monoclinic SnCs2S3 in C2/m, No. 12 (evaluated at temperature T = 300 K) was studied in r²SCAN+rVV10, where its percentage ratio of third-order to harmonic forces under classical thermal sampling equals 22, its Γ_4ph as a percentage of Γ_total for heat-carrying phonons equals 28 and its percent of lattice heat conduction due to interband phonon tunneling equals 25. monoclinic SrSF in C2/m, No. 12 was studied in PBEsol, where its wavenumber of the lowest-lying optical phonon at the Brillouin zone centre (negative if imaginary) equals 93.89 cm⁻¹, its mean electronic dielectric constant ε_∞ equals 3.862 and its direction-averaged n(0) equals 1.965. orthorhombic Hf2Tb2O7 in Ama2, No. 40 was studied in HSE06, where its E_form equals -3.66 eV/atom. Within r²SCAN+rVV10 shifted to the HSE06 gap, cotunnite-type SnCl2 is found to have a n (E ∥ a, λ = 589 nm) of 2.29, a real part of the refractive index for E ∥ b at 589 nm of 2.35 and a refractive index along the c axis at 589 nm of 2.25. Within r2SCAN, tetragonal Ag2Ba2SeTeF2 in P4mm, No. 99 (biaxially strained by -1.5% in the (100) plane) (remark: without LO-TO splitting) is found to have a highest Γ-point phonon frequency of 260 cm⁻¹. TlCoIrCl6 in C2 was studied in r²SCAN+U+rVV10, where its occupation n_6s per Tl atom equals 2.0, its mean energy of the filled thallium 6s states measured from the valence band edge equals -3.78 eV, its occupation n_6p per Tl atom equals 0.7, its occupation n_3d per Co atom equals 7.2, its mean energy of the filled cobalt 3d states measured from the valence band edge equals -3.85 eV and its occupation n_5d per Ir atom equals 7.4. monoclinic C13H14MnNO3 in C2, No. 5 was studied in r²SCAN+rVV10, where its elastic tensor component C44 equals 5.4 GPa, its elastic tensor component C55 equals 5.7 GPa, its elastic tensor component C66 equals 6.7 GPa, its elastic tensor component C15 equals 1.5 GPa, its elastic tensor component C25 equals -0.3 GPa and its elastic tensor component C35 equals -1.8 GPa. monoclinic Pd7Y3Si4 in C2/m, No. 12 was studied in r2SCAN, where its orbital-resolved DOS at E_F for Y 4d (eV⁻¹ per Y atom) equals 0.53, its orbital-resolved DOS at E_F for Pd 4d (eV⁻¹ per Pd atom) equals 0.24 and its orbital-resolved DOS at E_F for Si 3p (eV⁻¹ per Si atom) equals 0.48. monoclinic Nb3Sc3C5 in Cm, No. 8 was studied in r2SCAN, where its E_form equals -0.76 eV/atom. triclinic Mn4O7S in P1, No. 1 was studied in r²SCAN+U, where its density equals 3.15 g/cc and its energy above the lowest-energy combination of other phases equals 201 meV atom⁻¹. Within r2SCAN, Sr2CaP4 in Fdd2 is found to have a mean atomic volume of 24.9 Å³ per atom. Within r2SCAN, the point defect Br_Se in tetragonal AlZn2AgSe4 in I-42m, No. 121 (1 of 16 replaced) is found to have an a of 5.868 angstrom, a c-axis length of 11.26 angstrom, an average bond length at the dopant site (4 nearest neighbors) of 2.763 angstrom and a change in average atomic volume of 2.359 %. tetragonal Zn5AgZr4 in P4/mmm, No. 123 was studied in r2SCAN, where its elastic tensor component C11 equals 135 GPa, its elastic tensor component C12 equals 100 GPa, its elastic tensor component C13 equals 97.6 GPa, its elastic tensor component C33 equals 141 GPa, its elastic tensor component C44 equals 64.3 GPa and its elastic tensor component C66 equals 80.3 GPa. scheelite-type CaSeO4 was studied in r²SCAN shifted to the HSE06 gap, where its lowest photon energy with direct absorption coefficient α_dir ≥ 1 μm⁻¹ equals 5.86 eV, its calculated excess of the optical onset over the energy gap equals 0.08 eV, its lowest photon energy with direct absorption coefficient α_dir ≥ 10 μm⁻¹ equals 6.60 eV, its absorption coefficient at 589 nm from direct transitions equals 0.00 per μm and its limiting efficiency of a 0.5-micrometre-thick solar cell based on the direct absorption spectrum equals 0.0 %. orthorhombic Pd2HfMg2 in Cmmm, No. 65 was studied in r2SCAN, where its ε′(633 nm) equals -7.0 and its dielectric loss factor ε″ at 633 nm wavelength equals 9.1. Within r²SCAN+U, monoclinic Mn2P2O7 in P2_1/c, No. 14 is found to have a V_zz(Mn) of 3.89 ×10²¹ V/m², an asymmetry parameter η of the Mn EFG tensor of 0.45, a magnitude of the Mn quadrupole coupling constant of 31.0 MHz, a frequency of the uppermost Mn NQR line of 8.97 MHz, a V_zz(P) of 6.41 ×10²¹ V/m² and an asymmetry parameter η of the P EFG tensor of 0.14. Within r2SCAN, tetragonal YLaCa2 in P4mm, No. 99 is found to have a total magnetic moment per atom of 0.18 Bohr magnetons per atom. Within r²SCAN+rVV10, orthorhombic C18H12BeN2O2S2 in Aea2, No. 41 is found to have a mean atomic volume of 10.5 Å³ per atom. orthorhombic IrCu4Ag2 in Imm2, No. 44 was studied in LDA, where its calculated energy gap equals 0.00 eV. Within r2SCAN, tetragonal Ti2SrAs2O in P4/mmm, No. 123 is found to have a G-modulus of 28.6 GPa, a Young's modulus of 76.5 GPa, a Poisson's ratio ν of 0.34, a density of 5.05 g/cc, a bulk modulus B of 69.0 GPa and a universal anisotropic index of 4.1. P63/mmc Pt2B(0001) on Fm-3m Al(111) was studied in r²SCAN+rVV10, where its interface separation energy equals 3.90 J m⁻², its minimum atom–atom distance between film and substrate equals 2.45 angstrom and its work function of the film minus that of the substrate equals 1.30 eV. Within r²SCAN+rVV10, rhombohedral PtTe2 in R-3m, No. 166 is found to have an E_form of -0.40 eV/atom. Experiment gives PtTe2 (P-3m1) a formation enthalpy of -14 kcal/mol (298 K). H as an interstitial at the interface of ScSi(010) on Si(001) (0.42×10¹⁴ per cm²) was studied in r2SCAN (remark: the Fermi level reaches a band edge; an idealized interface; this method failed its lab check), where its change in n-type Schottky barrier height (doped − undoped) equals 0.00 eV. orthorhombic SnMnMgS4 in Imma, No. 74 was studied in r2SCAN, where its DOS at E_F equals 0.10 per eV per atom. Ba2FeO4 in Pnma was studied in r²SCAN+U, where its V_zz(Fe) equals 3.13 ×10²¹ V/m² and its asymmetry parameter η of the Fe EFG tensor equals 0.22. Within r2SCAN, MgNi3C in Pm-3m is found to have a mean Bader atomic volume of magnesium of 5.3 Å3, a mean Bader atomic volume of nickel of 13.5 Å3 and a mean Bader atomic volume of carbon of 8.4 Å3. Within r2SCAN, Sr2Ir2AlSi in P4mm (-4.5% biaxial strain in the (001) plane) is found to have a wavenumber of the lowest-lying optical phonon at the Brillouin zone centre (negative if imaginary) of 95.18 cm⁻¹. Interstitial Cu in AgMg2AlTe4 in I-42m was studied in the study of a defect (r²SCAN+rVV10, against HSE06's band edges), where its defect formation energy at mid-gap under the most favorable growth conditions equals 1.28 eV and its interstitial formation energy at mid-gap (elemental reference) equals 1.28 eV. Within r²SCAN+rVV10, tetragonal BiPd2La2 in P4/mbm, No. 127 is found to have an E_form of -0.97 eV/atom. cubic CdS(100) with a ZrSi2(010) overlayer was studied in r²SCAN+rVV10, where its minimum atom–atom distance between film and substrate equals 2.48 angstrom and its interfacial dipole energy equals -0.75 eV. the Si(111)/CoSi2 interface, with B segregation was studied in r2SCAN, where its interfacial energy per unit area (γ_int) equals 0.92 J m⁻². Within LDA, tetragonal In6As5Sb in P-4m2, No. 115 is found to have a shear modulus (VRH average) of 26.41 GPa, a Hill Young's modulus E_H of 68.62 GPa, a C11 of 97.25 GPa, a C12 of 28.84 GPa and a C13 of 45.25 GPa.